{"compound": "Ti2Ni2AlBi", "space_group": "I-42d", "system": "(110) surface, 4.1 Å film", "method": "SOGGA", "surface formation energy [J m-2]": 1.85}
{"compound": "ordered Mg₀.₅Zn₀.₅Au₂Al", "space_group": "R-3m", "method": "r2SCAN", "NN Au–Zn separation [angstrom]": 2.70, "NN Au–Al separation [angstrom]": 2.73, "NN Mg–Au separation [angstrom]": 2.78}
{"compound": "Ge₃Si₆C", "space_group": "Cm", "system": "uniaxially strained by +1.5% along [001]", "method": "BLYP", "computed band gap [eV]": 0.20}
{"compound": "Co₅BiO₈", "space_group": "R-3m", "method": "PBE+U", "magnetic moment [μB per atom]": 0.14}
{"compound": "LaIr3Ge2", "space_group": "P6/mmm", "method": "r2SCAN", "average atomic basin volume of lanthanum from Bader analysis [Å³]": 20.2, "average atomic basin volume of iridium from Bader analysis [Å³]": 20.1, "average atomic basin volume of germanium from Bader analysis [Å³]": 12.9}
{"compound": "ordered Ba₃BiAs₀.₅P₀.₅", "space_group": "P2₁/c", "method": "r²SCAN+rVV10", "b-axis hole effective mass [mₑ]": 1.6, "hole eff. mass (11° from c) [mₑ]": 2.0, "m_h at 11° to the (100) plane normal [mₑ]": 2.1}
{"compound": "CmHBr₂", "space_group": "P6₃/mmc", "method": "r²SCAN+rVV10", "VB1–VB2 splitting in the spin channel of the VBM [eV]": 0.18}
{"compound": "Ti₃VB₄", "space_group": "Cm", "method": "r2SCAN", "a [angstrom]": 6.432, "unit-cell parameter b [angstrom]": 6.041, "c-axis lattice parameter [angstrom]": 4.486, "ρ_calc [g/cc]": 4.853, "average nearest-neighbor distance [angstrom]": 2.058, "interaxial angle β in the conventional cell [deg]": 111.0}
{"compound": "Y2Zr8O19", "space_group": "P-4m2", "system": "(001) surface, ending in O over Zr, O and O, from the bulk band edges", "method": "r2SCAN", "surface electron affinity χ [eV]": 4.91}
{"compound": "MnCo₃Ge₂", "space_group": "P-3m1", "method": "r2SCAN", "maximum on-site magnetic moment [μB]": 3.29, "saturation magnetic polarisation J_s [T]": 1.01, "Fermi-level spin polarization magnitude [%]": 57, "E(lowest non-FM order) − E(FM) [meV per magnetic atom]": 57}
{"compound": "Pb₆CdSe₇", "space_group": "I4/mmm", "method": "HSE06", "computed E_g^dir [eV]": 0.910}
{"compound": "Sc₅TaIr₆", "space_group": "Immm", "method": "r2SCAN", "intraband plasma frequency [eV]": 4.55, "RMS Fermi velocity [×10⁵ m/s]": 6.48, "electrical resistivity times electron MFP [×10⁻¹⁶ Ω m²]": 16.1, "minimum plasma frequency [eV]": 2.22, "ω_p,max [eV]": 7.15, "resistivity scaling figure of merit ρλ for the best axis [×10⁻¹⁶ Ω m²]": 6.85}